First-principles data

compound  symmetry  theory  cell volume (Z = 2) [Å³]
Nb$_5$Te$_4$  I4/m  r²SCAN  399.4